* WTa7 (space group Cmmm): EAM (force field) volume of the unit cell (Z = 2) 282.9 Å³
* WAlN2 (space group R-3m): GGA-PBEsol unit-cell volume (hexagonal axes, Z = 3) 108.8 Å³
* Mn3Si2B3O12 (space group Ia-3d): r²SCAN+U cell volume (160 atoms) 1298 Å³
* Li2SiF6 (space group P42/mnm): r²SCAN unit-cell volume (18 atoms) 170.3 Å³